First-principles data

According to HSE06, the Vac$_{C}$–Ti$_{Si}$ center in 4H-silicon carbide in #186 has a double acceptor level (2-/-) above E$_{v}$ of 2.41 eV and a double acceptor level (2-/-) below E$_{c}$ of 0.73 eV.

According to r²SCAN with HSE06 band edges, Se on P's site in NaP in P212121 (site 4a at 0.15 0.18 0.12) has a triple acceptor level (3-/2-) above E$_{v}$ of 1.49 eV and a triple acceptor level (3-/2-) below E$_{c}$ of 0.06 eV.

According to HSE06, a F$_{S}$ center in orthorhombic SnAu$_{2}$BaS$_{4}$ in #20 (8c lattice site at (0.22, 0.32, 0.01) in reduced coordinates) (remark: further charges may be stable) has a transition level (-/+) above E$_{v}$ of 0.67 eV and a transition level (-/+) below E$_{c}$ of 0.81 eV.

According to r²SCAN with HSE06 band edges, a Ni$_{Mg}$ center in monoclinic Be$_{2}$MgS$_{3}$ in #9 has a donor level (0/+) above E$_{v}$ of 0.58 eV, a donor ionization energy (0/+) of 3.54 eV, an acceptor ionization energy (-/0) of 2.75 eV and an acceptor level (-/0) below E$_{c}$ of 1.37 eV.

According to HSE06, the N$_{B}$–Al$_{B}$ center in hexagonal boron nitride (remark: some electrons of Al_B–N_B(-2) may be the host's own; the host may rearrange around Al_B–N_B(-2)) has a transition level (2-/0) above E$_{v}$ of 4.87 eV and a transition level (2-/0) below E$_{c}$ of 0.68 eV.

According to HSE06, a Mg$_{Al}$ center in monoclinic Al$_{7}$ScN$_{8}$ in #8 (position 2a, x/a = 0.51, y/b = 0, z/c = 0.01) (remark: further charges may be stable) has an acceptor ionization energy (-/0) of 0.82 eV and an acceptor level (-/0) below E$_{c}$ of 4.55 eV.

At the r²SCAN+rVV10 with HSE06 band edges level, Mg vacancy in zinc-blende MgSe in F-43m (remark: further charges may be stable) shows a transition level (-/2+) above E$_{v}$ of 0.89 eV, a transition level (-/2+) below E$_{c}$ of 2.77 eV, a double acceptor level (2-/-) above E$_{v}$ of 2.31 eV and a double acceptor level (2-/-) below E$_{c}$ of 1.35 eV.

At the HSE06 level, a N$_{P}$ center in orthorhombic Sr$_{3}$P$_{4}$ in #43 (16b position, fractional coordinates 0.09, 0.17, 0.99) shows a double donor level (+/2+) above E$_{v}$ of 0.06 eV, a double donor level (+/2+) below E$_{c}$ of 1.43 eV, a donor level (0/+) above E$_{v}$ of 0.47 eV and a donor ionization energy (0/+) of 1.03 eV.